First-principles data

MgZnSe2 (P3m1) by SCAN → calculated band gap 2.2 eV
P in place of Si at the interface of TiSi(101) on Si(001), 1.69×10¹⁴ per cm² by r2SCAN (remark: an idealized interface; this method failed its lab check) → segregation energy (from the interior of Si) -0.95 eV, segregation energy (from the interior of TiSi) 0.02 eV, partition energy (inside TiSi less inside Si) -0.96 eV, shift of the electron barrier (doped less clean) -0.03 eV
Sr2ZnSn3 (P63/mmc, no. 194) by PBEsol+SOC → resistivity at 300 K (a) 74 μΩ cm, resistivity at 300 K (c) 130 μΩ cm
Rb2K2CdBi2 (R-3m, no. 166), +1% isotropic strain within the (10-10) plane by PBEsol → volume 49 Å³ per atom
Ta2W2O11 (R-3m, no. 166) by HSE06 → calculated band gap 4.3 eV
ilmenite-type sodium manganese trichloride by revM11 → calculated band gap 10.4 eV
BaZn13 (Fm-3c, no. 226), (100)-oriented surface, terminated by 2 Zn over 2 Zn and 5 Zn by r2SCAN → work function 4.5 eV
Rb3Sb2Br9 (P-3m1, no. 164) by r2SCAN+rVV10 → field gradient Vzz (Sb) -3.75 ×10²¹ V/m², field gradient's asymmetry (Sb) 0.00, quadrupole coupling size (Sb) 49.2 MHz, highest NQR line (Sb) 14.8 MHz